Computed values

Task: estimate the r²SCAN result for the (10-14) face of BaAl₂O(BO₃)₂ in #155 (AlO-terminated, with O beneath, from the bulk band edges).
Answer: surface ionization energy 6.48 eV

Task: estimate the r²SCAN result for the (0001) face of RbMg(CO₃)F in #189 (RbF-terminated, with MgCO₃ beneath, from the bulk band edges).
Answer: surface ionization energy 4.76 eV

Q: What does r²SCAN give for the (010) face of CaNbF₇ in #11 (F-terminated, with F and CaNbF₃ beneath, from the bulk band edges)?
A: The surface ionization energy is 10.08 eV.

Q: What does HSE give for the (110) face of CaWO₄ in #141 (terminated by 2 O, with CaW beneath, from the bulk band edges)?
A: The surface ionization energy is 9.00 eV.

Q: What does r²SCAN give for the (011) surface of Cu2ZrF8 in I222 (ending in F over CuF, from the bulk band edges)?
A: The surface ionization energy is 9.60 eV.

Task: estimate the HSE result for the (010) surface of Mg2GaVN4 in Pmn21 (ending in Mg2N2 over GaVN, from the bulk band edges).
Answer: surface ionization energy 5.34 eV

Q: What does r²SCAN give for the (001) face of α-Y₂TiO₅ (YO-terminated, with O beneath, from the bulk band edges)?
A: The surface ionization energy is 5.73 eV.

Task: estimate the r²SCAN result for the (100) face of Ba₅ZrN₄F₂ in #38 (Ba₂N-terminated, with ZrN₂ beneath, from the bulk band edges) (remark: The ionisation energy lies outside the usual range, so it may be wrong).
Answer: surface ionization energy 1.79 eV

Task: estimate the r²SCAN result for the (110) face of La₂Cu₂O₅ in #55 (terminated by a half-occupied layer of O, with La beneath, from the bulk band edges).
Answer: surface ionization energy 3.92 eV

Q: What does r²SCAN give for the (100) face of half-Heusler YNiSb (Ni-terminated, with YSb beneath, from the bulk band edges)?
A: The surface ionization energy is 3.82 eV.

Q: What does HISS give for the (100) face of In₃Ga₂As₃Sb₂ in #44 (8.6 Å film)?
A: The surface ionization energy is 5.16 eV.

Q: What does HSE give for the (11-20) face of delafossite CuAlO₂ in #166 (CuAlO₂-terminated, with CuAlO₂ beneath, from the bulk band edges)?
A: The surface ionization energy is 5.35 eV.